{"compound": "FeGa₂VO₆", "space_group": "No. 15", "method": "r2SCAN+U", "mean local plus induced spin moment per Fe atom [μB]": 4, "mean local plus induced spin moment per V atom [μB]": 1}
{"compound": "Hf₃SnSe₇Te", "space_group": "No. 156", "system": "+2.4% biaxial strain in the (0001) plane", "method": "LAK", "remark": "doubtful: the average over energy may be far from the value at the Fermi level itself, and can even change the other way", "density of states N(E) averaged over approximately E_F ± 0.4 eV [states/eV per atom]": 0.107}
{"compound": "YPd₁₂In₃", "space_group": "No. 123", "method": "r2SCAN", "free-carrier plasma frequency [eV]": 3.76, "RMS Fermi velocity [×10⁵ m/s]": 3.56, "ρλ [×10⁻¹⁶ Ω m²]": 14.7, "minimum plasma energy ħω_p [eV]": 2.93, "highest plasma frequency ω_p in any direction [eV]": 4.11, "ρλ product along the best axis [×10⁻¹⁶ Ω m²]": 12.8}
{"compound": "MgCrO₄", "space_group": "No. 12", "method": "r2SCAN + spin-orbit coupling", "spin splitting of the valence band [meV]": 0.00, "valence-band spin-splitting strength α_v [eV Å]": 0.00, "conduction band spin-splitting energy [meV]": 0.00, "linear spin-splitting coefficient of the conduction band [eV Å]": 0.00}
{"compound": "Mo₃Si/Si(110) stack, with interfacial Ge", "method": "r2SCAN", "energy per unit interface area [J m⁻²]": 1.28}
{"compound": "CuHgAlSe3", "space_group": "Cm", "method": "AM05", "formation energy per atom [eV per atom]": -0.44}
{"compound": "CuAgGa₂Br₈", "space_group": "No. 5", "system": "at 3 GPa", "method": "B3PW91", "calculated E_gap [eV]": 3.73}
{"compound": "TiZr2Ru4Ge2Si2", "space_group": "Immm", "method": "PET-OMAD-S (machine-learned potential)", "mean atomic volume [A^3/atom]": 15.5}
{"compound": "WGe₂", "space_group": "No. 139", "system": "+2% biaxial strain in the (001) plane", "method": "SevenNet-l3i5 (machine-learned potential)", "lowest zone-center optical phonon frequency (negative if imaginary) [cm-1]": 99.85}
{"compound": "VO(PO₄)", "space_group": "No. 12", "method": "r2SCAN+rVV10", "calculated direct band gap [eV]": 2.27}
{"compound": "cation-ordered rock-salt Li₃NbO₄", "method": "LDA", "calculated E_gap [eV]": 4.12}
{"compound": "FeNi₆Pd", "space_group": "No. 187", "method": "r2SCAN", "Fe 3d orbital occupancy per atom": 6.6, "mean energy of the filled iron 3d states measured from the Fermi level [eV]": -3.67, "Ni 3d orbital occupancy per atom": 8.8, "mean energy of the filled nickel 3d states measured from the Fermi level [eV]": -2.30, "Pd 4d orbital occupancy per atom": 9.3, "mean energy of the filled palladium 4d states measured from the Fermi level [eV]": -3.90}
{"compound": "CaMg₅Sb₄", "space_group": "No. 164", "method": "r2SCAN+rVV10 and r2SCAN", "band center of the strongest IR absorption [cm-1]": 229, "integrated IR intensity (strongest peak) [km/mol]": 1453, "combined IR intensity of all vibrational modes [km/mol]": 3977, "largest ω_LO among the polar modes [cm-1]": 268}
{"compound": "PbIn₂Te₄", "space_group": "No. 125", "method": "r2SCAN+rVV10", "formation energy per atom [eV per atom]": -0.41}
{"compound": "C₁₁H₁₅N₃O₃S", "space_group": "No. 2", "method": "r2SCAN+rVV10", "formation energy per atom [eV per atom]": -0.16}
{"compound": "Sr2Cu4GeAs3", "space_group": "P-4m2", "method": "r2SCAN", "ρλ along the worst axis [×10⁻¹⁶ Ω m²]": 43.1}